{"formula": "Ba2TaS2Se2", "sg": "I4/mmm", "xc": "LDA", "unit cell volume (Z = 2) [Å³]": 359.6, "volume per atom [Å³]": 25.69}
{"formula": "MnFeAl3", "sg": "Cmcm", "xc": "PBEsol", "unit cell volume (20 atoms) [Å³]": 248.3}
{"formula": "Mg2CaHgTe4", "sg": "R3m", "xc": "PBE", "unit cell volume (hexagonal axes) [Å³]": 695.5, "number of atoms in the cell": 24}
{"formula": "BiMn2O2(PO4)", "sg": "Pnma", "xc": "r2SCAN+U", "unit cell volume [Å³]": 528.8, "number of formula units Z": 4}
{"formula": "Ta3BN", "sg": "Pnma", "xc": "r²SCAN", "unit cell volume [Å³]": 250.2, "number of formula units Z": 4}
{"formula": "IrCuAl6", "sg": "P4/mmm", "xc": "PET-MAD-S 1.6 (machine-learned potential)", "unit cell volume [Å³]": 113.7, "number of formula units Z": 1, "volume per atom [Å³]": 14.22}
{"formula": "AlGe2Sb", "sg": "I-42d", "xc": "CHGNet 0.3.0 (machine-learned potential)", "remark": "doubtful: it relaxed to a cell whose proportions differ from the given one's by over 8%", "unit cell volume (16 atoms) [Å³]": 423.5, "volume per atom [Å³]": 26.47}
{"formula": "VRuGe", "sg": "P-6m2", "xc": "SCAN", "unit cell volume (3 atoms) [Å³]": 41.44, "volume per atom [Å³]": 13.81}
{"formula": "Li4GeS3O", "sg": "Cmc2_1", "xc": "PBE", "unit cell volume (Z = 4) [Å³]": 594.4}
{"formula": "L10 CoPt", "sg": "P4/mmm", "xc": "MACE-MPA-0 (machine-learned potential)", "unit cell volume (2 atoms) [Å³]": 27.05}
{"formula": "MgZnGa2", "sg": "P4/mmm", "xc": "r²SCAN", "unit cell volume [Å³]": 67.60, "number of formula units Z": 1}
{"formula": "CuAgHgSiTe4", "sg": "I-4", "xc": "r²SCAN", "unit cell volume [Å³]": 475.4, "number of formula units Z": 2}
{"formula": "CaCd3O4", "sg": "I4/mmm", "xc": "r2SCAN+rVV10", "unit cell volume [Å³]": 208.5, "number of formula units Z": 2, "volume per atom [Å³]": 13.03}
{"formula": "Ti2ZrVGe2Si6", "sg": "C222", "xc": "r²SCAN", "unit cell volume (24 atoms) [Å³]": 353.5}
{"formula": "Ba4Zr3O10", "sg": "I4/mmm", "xc": "r2SCAN+rVV10", "unit cell volume (34 atoms) [Å³]": 529.7}
{"formula": "Mg3CdO4", "sg": "P4/nmm", "xc": "HSE06", "unit cell volume (16 atoms) [Å³]": 168.2, "volume per atom [Å³]": 10.51}
{"formula": "ScNaS2O8", "sg": "C2/m", "xc": "MACE-MPA-0 (machine-learned potential)", "unit cell volume [Å³]": 335.9, "number of formula units Z": 2}
{"formula": "Ti3ZrO8", "sg": "P-42m", "xc": "r²SCAN", "unit cell volume [Å³]": 122.2, "number of atoms in the cell": 12}
{"formula": "La4CoBi2", "sg": "Cmmm", "xc": "HSE06", "unit cell volume (Z = 2) [Å³]": 430.7}
{"formula": "Cu5Mn2(PO4)4(OH)2", "sg": "P-1", "xc": "r2SCAN+U", "unit cell volume [Å³]": 328.0, "number of atoms in the cell": 31, "volume per atom [Å³]": 10.58}
{"formula": "Sn2S3Se", "sg": "P3m1", "xc": "optB88-vdW", "unit cell volume (6 atoms) [Å³]": 148.2}
{"formula": "Zr3TiN4O2", "sg": "Cm", "xc": "HSE06", "unit cell volume [Å³]": 260.0, "number of formula units Z": 2, "volume per atom [Å³]": 13.00}
{"formula": "Cu7Al7Cr6Se20", "sg": "C2", "xc": "r2SCAN+rVV10", "unit cell volume [Å³]": 1767, "number of formula units Z": 2}
{"formula": "Na2AgAuSe2", "sg": "P-6m2", "xc": "PBEsol", "unit cell volume (Z = 1) [Å³]": 134.2}
{"formula": "NaTiSe4", "sg": "P2_1/c", "xc": "r2SCAN+D3(BJ)", "unit cell volume (Z = 8) [Å³]": 1140}
{"formula": "CaYGaGeTe2", "sg": "R-3m", "xc": "r2SCAN+rVV10", "unit cell volume (hexagonal axes) [Å³]": 1020, "number of formula units Z": 6, "volume per atom [Å³]": 28.34}
{"formula": "half-Heusler MgCuSb", "xc": "PW91", "unit cell volume [Å³]": 243.5, "number of formula units Z": 4}
{"formula": "Al2P2SeS7", "sg": "P-4", "xc": "HSE06+D3", "unit cell volume [Å³]": 1035, "number of formula units Z": 4}
{"formula": "Na2BaMgPNO8", "sg": "P3", "xc": "PET-OMAD-S (machine-learned potential)", "unit cell volume (14 atoms) [Å³]": 165.2}
{"formula": "ScInAl2N4", "sg": "I-4", "xc": "PET-OMAD-S (machine-learned potential)", "unit cell volume [Å³]": 199.5, "number of formula units Z": 2, "volume per atom [Å³]": 12.47}
{"formula": "Al4As3", "sg": "R-3m", "xc": "PBE", "unit cell volume (hexagonal axes) [Å³]": 403.8, "number of atoms in the cell": 21, "volume per atom [Å³]": 19.23}
{"formula": "Lu2TeO6", "sg": "P4_2/mnm", "xc": "r²SCAN", "unit cell volume [Å³]": 234.5, "number of formula units Z": 2}